Calculated properties

N3Sr2V (C2/c), point defect Vac_{N}, Wyckoff position 8f (0.22, 0.34, 0.37) by r2SCAN with HSE06 band edges (remark: further charges may be stable) -> emission linewidth at 300 K for electron capture by the +3 charge state 0.45 eV